Calculated properties

Formula, Symmetry, Functional, Remark, Result
Sr4Ag3AuBi4, Cm, r²SCAN, -, volume of the conventional unit cell 721.9 Å³; number of formula units Z 2
ScZr2Ge2, P4/mbm, r²SCAN, -, volume of the conventional unit cell (10 atoms) 195.8 Å³
Ir2ZnAl, Fm-3m, r²SCAN, -, volume of the conventional unit cell 215.0 Å³; number of atoms in the cell 16; volume per atom 13.44 Å³
KCu3SSe, P3m1, MS0, -, volume of the conventional unit cell 147.1 Å³; number of atoms in the cell 6
Y4HfRh5, P4/mmm, MACE-MPA-0 (machine-learned potential), -, volume of the conventional unit cell (10 atoms) 197.9 Å³; volume per atom 19.79 Å³
K4ZnNiSe4, C2/m, r²SCAN, -, volume of the conventional unit cell 537.3 Å³; number of atoms in the cell 20
inverse Heusler Mn2CoSi, -, PET-OMat-S (machine-learned potential), -, volume of the conventional unit cell (16 atoms) 178.4 Å³; volume per atom 11.15 Å³
WAl5, R32, TM, -, "volume of the conventional unit cell (hexagonal axes, Z = 3) 269.8 Å³; volume per atom 14.99 Å³"
CdZnS2, P-4m2, PBE, -, volume of the conventional unit cell 91.92 Å³; number of formula units Z 1; volume per atom 22.98 Å³
Sr2RuFeO6, I4/mmm, PBE+U, -, volume of the conventional unit cell 248.6 Å³; number of formula units Z 2
UPtSb, P63/mmc, LDA, doubtful: this method may have relaxed the cell to another structure than the given one, volume of the conventional unit cell 116.3 Å³; number of atoms in the cell 6
rock-salt ScN, Fm-3m, PBE, -, volume of the conventional unit cell 91.80 Å³; number of atoms in the cell 8
alpha-Li3BO3, -, r2SCAN+rVV10, -, volume of the conventional unit cell (28 atoms) 238.0 Å³; volume per atom 8.500 Å³
Sr3NiO, Pm-3m, r2SCAN+rVV10, -, volume of the conventional unit cell (Z = 1) 127.3 Å³; volume per atom 25.46 Å³
Ta12SnRh3, Fm-3, PBEsol, -, volume of the conventional unit cell 1093 Å³; number of atoms in the cell 64
Ga3NPSb, P3m1, PBEsol, -, volume of the conventional unit cell 117.3 Å³; number of atoms in the cell 6; volume per atom 19.55 Å³
B20 RuGe, P213, PET-MAD-S 1.6 (machine-learned potential), -, volume of the conventional unit cell 115.5 Å³; number of atoms in the cell 8
In2Au2Sn3, I4/mmm, PET-OMat-S (machine-learned potential), -, volume of the conventional unit cell 345.5 Å³; number of atoms in the cell 14
LiAuSb, P4/nmm, r²SCAN, -, volume of the conventional unit cell (Z = 2) 134.7 Å³
AuWSbO6, C2, r2SCAN+U, -, volume of the conventional unit cell (18 atoms) 275.4 Å³
GaAlSb2, Cm, PET-MAD-S 1.6 (machine-learned potential), -, volume of the conventional unit cell 193.6 Å³; number of formula units Z 2
Sr6Sb3O, Cmc21, r2SCAN+rVV10, -, volume of the conventional unit cell 1501 Å³; number of atoms in the cell 40
Lu5Ir3, P63/mcm, PBE, -, volume of the conventional unit cell 352.5 Å³; number of formula units Z 2; volume per atom 22.03 Å³
BiGaO3, Cm, HSE06+D3, -, volume of the conventional unit cell 125.9 Å³; number of formula units Z 2
AgAuS2, C2/m, r2SCAN+D3(BJ), -, volume of the conventional unit cell 160.0 Å³; number of formula units Z 2
tetragonal PbTiO3, P4mm, PBE, -, volume of the conventional unit cell (Z = 1) 70.41 Å³
ZrNb5Sn2, P-4m2, PBE, -, volume of the conventional unit cell 154.8 Å³; number of atoms in the cell 8
Ta2WRu, P4/mmm, PBEsol, -, volume of the conventional unit cell (Z = 1) 64.01 Å³
Cu2ZnTiS4, Pmn21, MACE-MPA-0 (machine-learned potential), -, volume of the conventional unit cell (16 atoms) 312.9 Å³
B3Al5As3Sb5, R3m, vdW-DF2, -, "volume of the conventional unit cell (hexagonal axes, 48 atoms) 1206 Å³"
ZrTiSi4, Amm2, PBE, -, volume of the conventional unit cell 187.0 Å³; number of formula units Z 2
Sr2MgZn, R3m, PBEsol, -, volume of the conventional unit cell (hexagonal axes) 441.5 Å³; number of atoms in the cell 12